With r2SCAN meta-GGA, we obtain for Au2BInS4 (I-4, no. 82) a cell volume V (Z = 2) of 317.6 Å³ and a volume per atom of 19.85 Å³.

With PET-OMat-S (machine-learned potential), we obtain for cadmium (I4/mmm, no. 139) a unit cell volume of 46.38 Å³, a number of atoms in the cell of 2 and a volume per atom of 23.19 Å³.

Calculations on Cu2Pd9Sc (P4/mmm, no. 123) with r2SCAN meta-GGA yield a volume of the unit cell (12 atoms) of 176.0 Å³.

With DFT (PBEsol), we obtain for Mn3Sn (P6_3/mmc, no. 194) a volume of the unit cell (8 atoms) of 106.0 Å³ and a volume per atom of 13.25 Å³.

With PET-OMat-S+D3(BJ) (machine-learned potential), we obtain for CdMnTe2 (Cm, no. 8) a volume of the conventional unit cell (Z = 2) of 259.9 Å³ and a volume per atom of 32.49 Å³.

With PET-OMAD-S (machine-learned potential), we obtain for As2GaIn4P3 (Imm2, no. 44) a volume of the conventional unit cell of 506.0 Å³ and a number of formula units Z of 2.

With DFT (PBE), we obtain for B6Os2W (P6_3/mmc, no. 194) a unit cell volume of 166.5 Å³ and a number of formula units Z of 2.

Calculations on Ge3Ta5 (I4/mcm, no. 140) with r2SCAN meta-GGA yield a cell volume of 529.6 Å³ and a number of formula units Z of 4.

Calculations on hcp silver with r2SCAN+D3(BJ) yield a unit cell volume (2 atoms) of 33.83 Å³.

With DFT (PBEsol), we obtain for Ca3IrO6 (R-3, no. 148) a unit-cell volume (hexagonal axes, 60 atoms) of 814.6 Å³ and a volume per atom of 13.58 Å³.

Calculations on LiSc2HfO2N2 (R-3m) with r2SCAN+rVV10 yield a cell volume (hexagonal axes) of 258.0 Å³ and a number of formula units Z of 3.

Calculations on Se3SnTi (Pnma, no. 62) with r2SCAN+rVV10 yield a volume of the unit cell (20 atoms) of 491.8 Å³.

With r2SCAN meta-GGA, we obtain for O3PdSr (Pm-3m, no. 221) a conventional cell volume of 62.50 Å³, a number of formula units Z of 1 and a volume per atom of 12.50 Å³.

Calculations on B2CaHfO6 (R3, no. 146) with PBE0 yield a cell volume V (hexagonal axes) of 1027 Å³ and a number of formula units Z of 9.

With HSEsol, we obtain for Al2BGa3La6O24Sc4 (I-4, no. 82) a conventional cell volume (160 atoms) of 1995 Å³ and a volume per atom of 12.47 Å³.

With DFT (PBE), we obtain for Al2Na2SiSn (P4mm, no. 99) a volume of the conventional unit cell of 139.9 Å³, a number of formula units Z of 1 and a volume per atom of 23.32 Å³.

Calculations on CaF6Se (C2/m, no. 12) with DFT (PBEsol) yield a unit cell volume of 274.8 Å³ and a number of formula units Z of 2.

Calculations on NaLuO2 (R-3m) with r2SCAN meta-GGA yield a unit-cell volume (hexagonal axes, 12 atoms) of 156.7 Å³.

Calculations on 1T-tantalum disulfide (P-3m1, no. 164) with optB88-vdW yield a volume of the unit cell of 58.24 Å³, a number of formula units Z of 1 and a volume per atom of 19.41 Å³.

With N12, we obtain for AgKPRb (P2_1/m, no. 11) a unit cell volume of 233.9 Å³, a number of formula units Z of 2 and a volume per atom of 29.24 Å³.

With r2SCAN+SOC, we obtain for Zn5S3SeTe (R3m) a volume of the unit cell (hexagonal axes) of 656.5 Å³ and a number of formula units Z of 3.

With DFT (PBE), we obtain for alpha-germanium telluride (R3m, no. 160) a unit cell volume (hexagonal axes, Z = 3) of 172.5 Å³ and a volume per atom of 28.74 Å³.

Calculations on Hg2S3TeZn2 (Cm, no. 8) with SCAN yield a unit-cell volume (16 atoms) of 391.1 Å³ and a volume per atom of 24.44 Å³.

Calculations on N5Sc3Y2 (I4/mmm, no. 139) with DFT (PBEsol) yield a volume of the unit cell of 250.6 Å³ and a number of atoms in the cell of 20.

Calculations on Ba2GeO6Ti (Pm-3m, no. 221) with r2SCAN+rVV10 yield a conventional cell volume of 490.0 Å³ and a number of formula units Z of 4.

Calculations on As3SbSc4Se8Te4 (R3m, no. 160) with r2SCAN+D3(BJ) yield a unit cell volume (hexagonal axes) of 1526 Å³, a number of atoms in the cell of 60 and a volume per atom of 25.43 Å³.

With DFT (PBE), we obtain for Cs2PtS4Sn2 (Fmmm, no. 69) a cell volume V of 1279 Å³, a number of formula units Z of 4 and a volume per atom of 35.53 Å³.

Calculations on CdHgSe2 (P4/mmm) with SevenNet-0 (machine-learned potential) yield a cell volume of 97.62 Å³ and a number of formula units Z of 1.

With PET-OMat-S (machine-learned potential), we obtain for aluminum monoxycarbide (P-4m2, no. 115) a cell volume of 45.25 Å³ and a number of atoms in the cell of 4.

Calculations on AlNbO6Pb2 (Fm-3m, no. 225) with SevenNet-l3i5 (machine-learned potential) yield a unit cell volume (40 atoms) of 500.7 Å³ and a volume per atom of 12.52 Å³.

With DFT (PBEsol), we obtain for GePbPt4 (P-6m2, no. 187) a volume of the unit cell of 99.56 Å³, a number of formula units Z of 1 and a volume per atom of 16.59 Å³.

With DFT (PBEsol), we obtain for RbKSb2O6 (P4/mmm) a volume of the unit cell (10 atoms) of 129.2 Å³.